Simulation summary

## GaNi12Te20Cl3 [P-3m1]
r2SCAN+rVV10 results
unit cell volume (Z = 2): 1699 Å³

## GaRu2U2 [P4/mbm]
PBEsol results
unit cell volume: 181.7 Å³
number of atoms in the cell: 10
volume per atom: 18.17 Å³

## C7H3F2N [P2_1/m]
r2SCAN+rVV10+SOC results
volume of the unit cell: 288.4 Å³
number of atoms in the cell: 26
volume per atom: 11.09 Å³

## Zn4Se3Te [Pmm2]
LDA results
cell volume: 177.0 Å³
number of formula units Z: 1

## TaCu2AgS4 [P-42m]
r2SCAN+rVV10 results
volume of the conventional unit cell: 178.2 Å³
number of formula units Z: 1
volume per atom: 22.28 Å³

## W3Ta2 [Fmmm]
SevenNet-0 (machine-learned potential) results
conventional cell volume: 338.1 Å³
number of atoms in the cell: 20

## Rh3NiSr2 [R-3m]
r²SCAN results
conventional cell volume (hexagonal axes): 330.8 Å³
number of atoms in the cell: 18

## Sc2MoCr [P4mm]
r²SCAN results
volume of the unit cell: 74.80 Å³
number of atoms in the cell: 4

## Al2ZnGeAs4 [I-42m]
r²SCAN results
volume of the unit cell (Z = 2): 363.5 Å³
volume per atom: 22.72 Å³

## InPbAg2Cl8 [P2/m]
r2SCAN+rVV10 results
volume of the conventional unit cell: 312.0 Å³
number of formula units Z: 1
volume per atom: 26.00 Å³

## ScYLa2O6 [R3]
AM05 results
conventional cell volume (hexagonal axes, 30 atoms): 432.6 Å³
volume per atom: 14.42 Å³

## ScO2H2Br [P2_1/c]
r2SCAN+rVV10 results
unit cell volume (24 atoms): 347.3 Å³